RPA gives CsCl-type rhodium aluminide (structure relaxed at the r²SCAN level) an E_coh of 5.54 eV/atom.
rev-vdW-DF2 gives La2GaSi3 in Pmm2 an electronic DOS in a window of about ±0.2 eV centered on the Fermi energy of 0.601 states/eV per atom.
r2SCAN+U shifted to the HSE06 gap gives CaNi2(VO)2(PO4)4 in Pmc21 a zero-frequency electronic refractive index of 1.95, a high-frequency dielectric constant of 3.81, an optical constant n at 589 nm of 2.09, a birefringence Δn at long wavelengths of 0.165, an optical birefringence at 589 nm of 0.282 and a direct absorption edge (α = 1 μm⁻¹) of 2.33 eV.
r2SCAN+rVV10 shifted to the HSE06 gap predicts that ordered Sr3Sb1.5As0.5 in P21/c has a calculated absorption edge offset above Eg of 0.18 eV, a direct absorption edge (α = 10 μm⁻¹) of 2.03 eV, a 589 nm absorption coefficient due to k-conserving transitions of 15 per μm and a η_max of an ideal 0.5 μm thick solar cell (direct transitions only) of 27.7 %.
r2SCAN+rVV10 and HSE06 predicts that CaMnTe2 in P-3m1 has a vibrational frequency with the highest IR intensity of 159 1/cm, an intensity of the strongest IR band of 518 km/mol, a total IR intensity of 1123 km/mol and a highest polar LO phonon frequency of 251 1/cm.
DFT-HSE06 gives In2Rh3O8 in C2/m a largest absolute integrated magnetization in any Rh atomic sphere of 0.27 μB and a largest absolute integrated magnetization in any O atomic sphere of 0.13 μB.
DFT-r2SCAN predicts that 99Ru Mössbauer spectroscopy of SrRuCuGe2 in I-4m2 has a δ(Ru) relative to metallic Ru of -0.41 mm/s, an e²qQ for Ru of -0.44 mm/s, an electric field gradient (EFG) Vzz at ruthenium nuclei of -5.70 ×10²¹ V/m² and a Ru quadrupolar asymmetry parameter ηQ of 0.00.
DFT-r2SCAN predicts that zinc-blende indium monophosphide ((110) plane strained biaxially by +2%) has a lowest Γ-point phonon frequency excluding acoustic modes (imaginary reported as negative) of 280.4 1/cm.
r2SCAN+rVV10 predicts that Au substituting for Pd in MgPd2Ag in P4/mmm (1 in 16) (remark: doubtful: it includes the strain energy of another functional's geometry) has an energy of substitution of -0.12 eV.
r2SCAN with HSE06 band edges predicts that a hydrogen interstitial defect in KBaYSi2O7 in P21/c has a (1+/1-) charge transition level above the VBM of 3.96 eV and a (1+/1-) charge transition level below the CBM of 2.52 eV.
DFT-r2SCAN predicts that YScGeO5 in C2/c (remark: has imaginary modes) has a maximum imaginary frequency in the phonon spectrum (given as negative) of -65 1/cm, a maximum phonon frequency of 829 1/cm and a highest Γ-point LO phonon wavenumber of 823 1/cm.
DFT-r2SCAN predicts that SrMgAg4Al2 in R-3m has a NN Mg–Ag separation of 2.63 Å, a NN Ag–Al separation of 2.69 Å and a NN Sr–Ag separation of 3.30 Å.